r²SCAN run on Zr4AsSe5 (C2/m) finished: elastic constant C46 = -9.5 GPa
r²SCAN run on MoW (Cmme) finished: elastic constant C44 = 172 GPa, elastic constant C55 = 127 GPa, elastic constant C66 = 130 GPa
r²SCAN run on RePO5 (C2/c) finished: elastic constant C46 = 3.8 GPa
r²SCAN run on CoLa4Si (P-1) finished: elastic constant C45 = -3.7 GPa, elastic constant C46 = -4.2 GPa, elastic constant C56 = -0.3 GPa